Calculated properties

Calculations on Co2O3F [Cmcm] with HSE06 hybrid DFT yield a maximum absolute site-projected moment within Co spheres of 1.76 μB and a maximum absolute site-projected moment within O spheres of 0.17 μB.
With EAM (force field), we obtain for FeCoNi2 [I4/mmm] (+2.4% biaxial strain in the (001) plane) a cell volume per atom of 11.2 Å^3/atom.
With r2SCAN with HSE06 band edges, we obtain for a missing N atom in SrBe2N2 [I4/mcm] (remark: further charges may be stable) a zero-phonon energy for electron capture at a centre of charge +2 of 1.93 eV, a reorganization energy for electron capture by the q = +2 defect of 0.75 eV, an average vibrational quantum for electron capture by a centre of charge +2 of 81 meV, a lower limit of the Huang-Rhys parameter for electron capture at q = +2 of 9.3, a classical barrier height E_b for radiationless electron capture at defect charge +2 of 0.47 eV and a peak emission energy E_em for electron capture at charge +2 (if radiative) of 1.18 eV.
Calculations on Nb2CN [P6_3/mmc] (spin-orbit: if heavy) with r2SCAN with the coupling to phonons yield a Sommerfeld coefficient γ (r2SCAN, SOC-corrected where applicable) of 4.49 mJ/(mol K²).
With r2SCAN+U, we obtain for the (201) surface of TiV2O4 [Cmmm] (on: cation) an E_ads(H2O) on a metal or metalloid ion of -0.84 eV, an E_ads(NH3) on a metal or metalloid ion of -0.99 eV and a cation-site adsorption energy of H2O relative to that of NH3 of 0.15 eV.
Calculations on Cd4ZnSeTe4 [I-4m2] (-1.5% biaxial strain in the (001) plane) with Stillinger-Weber (force field) yield a frequency of the lowest Γ-point optical mode (negative values denote imaginary frequencies) of 40.60 cm^-1.
Calculations on CaSnSi4O10 [P4/ncc] with r2SCAN meta-GGA yield an effective mass of electrons of 0.89 m₀.
Calculations on Sc2PtCu2 [Immm] with r2SCAN meta-GGA yield a mean Bader charge on scandium atoms of 1.61 e, a mean Bader charge on platinum atoms of -1.71 e and a mean Bader charge on copper atoms of -0.76 e.